DFT results

Within GFN1-xTB (tight binding), TaSi<sub>5</sub>C<sub>6</sub> (P3m1) is found to have a unit-cell volume of 140.3 Å³ and a number of atoms in the cell of 12.
Within PBEsol, ZnGaAlO4 (Imma) is found to have a unit-cell volume (28 atoms) of 278.0 Å³ and a volume per atom of 9.930 Å³.
Within PET-OMat-S (machine-learned potential), LiScS<sub>2</sub> (I4<sub>1</sub>/amd) is found to have a unit cell volume of 286.3 Å³ and a number of atoms in the cell of 16.
IrCo<sub>4</sub>Al<sub>5</sub> (P4/mmm) was studied in PET-OMat-S (machine-learned potential), where its cell volume equals 120.6 Å³ and its number of atoms in the cell equals 10.
Within r²SCAN, Mg<sub>2</sub>Rh<sub>3</sub>In<sub>2</sub> (R-3m) is found to have a cell volume (hexagonal axes, 21 atoms) of 369.6 Å³.
InAlN<sub>2</sub> (P3m1) was studied in PBE+D3(BJ), where its unit cell volume equals 52.37 Å³, its number of formula units Z equals 1 and its volume per atom equals 13.09 Å³.
ZnY3N (Pmmm) was studied in optPBE-vdW, where its unit cell volume equals 109.6 Å³ and its number of formula units Z equals 1.
Pt<sub>6</sub>ZnBi (P4/mmm) was studied in r²SCAN, where its volume of the unit cell equals 129.2 Å³ and its number of atoms in the cell equals 8.